r2SCAN+rVV10 run on Tl2In2TeSe3 (space group Fmm2) finished: electron mass (along c) = 0.43 m_e, electron mass (along b) = 0.47 m_e, electron mass (along a) = 0.52 m_e
r2SCAN+U run on Sr2CrO4 (space group P21/m) finished: electron mass (along a) = 2.2 m_e, electron mass (along b) = 46 m_e
r2SCAN+U run on TiNbO4 (space group P-1) finished: electron mass (at 20° from [111]) = 1.3 m_e, electron mass (at 23° from [1−11]) = 2.4 m_e, electron mass (at 14° from [10−1]) = 2.9 m_e
r2SCAN+rVV10 run on Cs2KP (space group P63/mmc) finished: electron mass (in the ab plane) = 0.24 m_e, electron mass (along c) = 0.26 m_e
r2SCAN+rVV10 run on BaAg2SiSe4 (space group I222) finished: electron mass (along a) = 0.16 m_e, electron mass (along b) = 0.24 m_e, electron mass (along c) = 0.38 m_e
r2SCAN+rVV10 run on GdAsTe (space group Pnma) finished: electron mass (along b) = 0.21 m_e, electron mass (along c) = 0.25 m_e, electron mass (along a) = 0.30 m_e
r2SCAN+rVV10 run on C15H19NO2S (space group P-1) finished: electron mass (at 6° from a) = 7.7 m_e, electron mass (at 11° from the normal to the ac plane) = 22 m_e
r2SCAN+U run on Zr9VO20 (space group P1) finished: electron mass (at 5° from c) = 15 m_e, electron mass (at 12° from the normal to the ac plane) = 19 m_e